DFT results

ZrMoN (P4/nmm) (+1% uniaxial strain along [110]) was studied in SCAN, where its density of states N(E) averaged over approximately E_F ± 0.2 eV equals 0.393 states/eV per atom.